GGA-PBE predicts that PdPt4 (R-3m, No. 166) has a conventional cell volume (hexagonal axes, 15 atoms) of 232.9 Å³ and a volume per atom of 15.52 Å³.